Computed values

tetragonal Co4EuC4 (space group P42/nmc) by PBE+U → cell volume (Z = 2) 169.9 Å³
cubic AlRe6Ge (space group Pm-3) by r2SCAN+rVV10 → cell volume (Z = 1) 115.9 Å³
B2 AuCd (space group Pm-3m) by r²SCAN → unit cell volume (Z = 1) 37.69 Å³
NiSn (space group P63/mmc) by r2SCAN+rVV10 → cell volume 67.21 Å³, number of atoms in the cell 4
orthorhombic dinickel trioxide (space group Fddd) by r2SCAN+U → cell volume 790.4 Å³, number of atoms in the cell 80, volume per atom 9.880 Å³
triclinic PtLi5O4 (space group P-1) by r²SCAN → unit cell volume 94.40 Å³, number of atoms in the cell 10
monoclinic Cd2Ba3Sb4 (space group C2/m) by SevenNet-0 (machine-learned potential) → unit cell volume (18 atoms) 656.4 Å³
trigonal AlGaIn2P4 (space group P3m1) by MACE-MPA-0 (machine-learned potential) → conventional cell volume 189.8 Å³, number of formula units Z 1